Simulation summary

SrRh2 (Fd-3m) by MACE-MPA-0 (machine-learned potential) -> cell volume V (24 atoms) 469.6 Å³